Simulation summary

[r2SCAN] scandium ruthenium germanide (Sc6Ru5Ge) in Immm: main component Vzz of the EFG tensor at Ge = 2.03 ×10²¹ V/m², quadrupole asymmetry parameter for germanium = 0.40, Ge NQCC (absolute value) = 9.61 MHz, highest-frequency Ge NQR line = 1.58 MHz
[r2SCAN] GaIn2Ir2NiTi3 in Amm2: main component Vzz of the EFG tensor at Ni = 0.89 ×10²¹ V/m², quadrupole asymmetry parameter for nickel = 0.91, Ni NQCC (absolute value) = 3.49 MHz, highest-frequency Ni NQR line = 1.97 MHz, main component Vzz of the EFG tensor at In = 8.63 ×10²¹ V/m², quadrupole asymmetry parameter for indium = 0.33
[r2SCAN] barium actinium palladium phosphide (BaAcPd2P2) in P-3m1: main component Vzz of the EFG tensor at P = -4.91 ×10²¹ V/m², quadrupole asymmetry parameter for phosphorus = 0.00
[r2SCAN+rVV10] washing soda (Na2CO3·10H2O): main component Vzz of the EFG tensor at C = 3.05 ×10²¹ V/m², quadrupole asymmetry parameter for carbon = 0.10
[r2SCAN] RbKTiO3 in P21/m: main component Vzz of the EFG tensor at Rb = -2.03 ×10²¹ V/m², quadrupole asymmetry parameter for rubidium = 0.28, Rb NQCC (absolute value) = 6.56 MHz, highest-frequency Rb NQR line = 3.32 MHz, main component Vzz of the EFG tensor at K = -2.47 ×10²¹ V/m², quadrupole asymmetry parameter for potassium = 0.38
[r2SCAN+rVV10] GST124 in R3m: main component Vzz of the EFG tensor at Ge = -1.63 ×10²¹ V/m², quadrupole asymmetry parameter for germanium = 0.00, Ge NQCC (absolute value) = 7.73 MHz, highest-frequency Ge NQR line = 1.29 MHz
[r2SCAN] Ba-Sr-Ca-Zn compound BaSr2CaZn in P4/mmm: main component Vzz of the EFG tensor at Sr = -7.46 ×10²¹ V/m², Sr NQCC (absolute value) = 55.0 MHz, highest-frequency Sr NQR line = 9.16 MHz, main component Vzz of the EFG tensor at Ca = -3.32 ×10²¹ V/m², quadrupole asymmetry parameter for calcium = 0.00
[r2SCAN+rVV10] magnesium zirconium selenide (MgZrSe3) in P2_1/m: main component Vzz of the EFG tensor at Mg = -0.142 ×10²¹ V/m², quadrupole asymmetry parameter for magnesium = 0.39, Mg NQCC (absolute value) = 0.686 MHz, highest-frequency Mg NQR line = 0.200 MHz, main component Vzz of the EFG tensor at Zr = -2.40 ×10²¹ V/m², quadrupole asymmetry parameter for zirconium = 0.53
[r2SCAN] holmium rhodium germanide (Ho2RhGe2) in C2/m: main component Vzz of the EFG tensor at Rh = 8.69 ×10²¹ V/m², quadrupole asymmetry parameter for rhodium = 0.34
[r2SCAN] Ca-Cu-Ga compound Ca3Cu2Ga9 in Immm: main component Vzz of the EFG tensor at Cu = -0.82 ×10²¹ V/m², quadrupole asymmetry parameter for copper = 0.07, Cu NQCC (absolute value) = 4.37 MHz, highest-frequency Cu NQR line = 2.18 MHz
[r2SCAN+rVV10] C12H8Ca2O6 in P21/c: main component Vzz of the EFG tensor at Ca = 3.53 ×10²¹ V/m², quadrupole asymmetry parameter for calcium = 0.70, Ca NQCC (absolute value) = 3.48 MHz, highest-frequency Ca NQR line = 0.707 MHz